formula; space group; theory; remark; result
D023 ZrAl3; I4/mmm; DFT-PBEsol; -; "unit cell volume (Z = 4) 273.1 Å³; volume per atom 17.07 Å³"
Ca2GaBiAs; P21/m; r2SCAN+rVV10; -; cell volume V (Z = 2) 283.0 Å³
Ti3AlC2; P63/mmc; PET-MAD-S 1.6 (machine-learned potential); -; "unit cell volume 153.1 Å³; number of formula units Z 2; volume per atom 12.76 Å³"
In₃PAs₂; Imm2, orthorhombic; DFT (LDA); -; "volume of the unit cell 317.4 Å³; number of formula units Z 2"
Pu2Ni; P-62m; PET-OMat-S (machine-learned potential); not the ground state; cell volume (Z = 3) 192.1 Å³
Zn₂Ta₂O₇; C2/m, monoclinic; MACE-MPA-0 (machine-learned potential); -; "unit cell volume 310.9 Å³; number of formula units Z 2"
Mg₇Bi₃N₂; Cmmm, orthorhombic; r2SCAN+rVV10; -; unit cell volume (24 atoms) 465.4 Å³
NbRuAl; P-6m2; DFT-r2SCAN; -; "volume of the conventional unit cell (Z = 1) 46.61 Å³; volume per atom 15.54 Å³"
ZrWV₂C₄; C2/m, monoclinic; DFT-PBEsol; -; "unit cell volume 160.9 Å³; number of atoms in the cell 16"
Sb₃Te₇; I4/mmm, tetragonal; r2SCAN+rVV10; -; unit cell volume (20 atoms) 670.4 Å³
PtSi₂; Pnnm, orthorhombic; DFT-PBEsol; -; "unit-cell volume (6 atoms) 94.56 Å³; volume per atom 15.76 Å³"
Mg4HfTiO8; P2221; DFT-r2SCAN; -; unit cell volume (28 atoms) 311.9 Å³